Within DFT-HSE06, Tl₂Ag₂SeS (space group I-4m2, no. 119) (remark: doubtful: it includes the strain energy of another functional's geometry) is found to have an energy relative to the ordered P4mm structure of -2.042 meV/atom.